Simulation summary

Task: estimate the r2SCAN+U result for CrSr2O4Cl (space group No. 57).
Answer: elastic constant C44 34.7 GPa, elastic constant C55 22.9 GPa and elastic constant C66 30.7 GPa